KNbO3(010) with a CuAl(001) overlayer
functional: r2SCAN+rVV10
remark: this method failed a lab check: work of separation
work of separation: 1.54 J/m²